DFT results

orthorhombic Mg-Rh-Ga compound MgRh4Ga3 [Pmmm] | r2SCAN | interband ε2 (0.5 eV): 22 | interband ε2 (0.75 eV): 21 | interband ε2 (1 eV): 22 | interband ε2 (1.25 eV): 22 | interband ε2 (1.5 eV): 20 | interband ε2 (2 eV): 18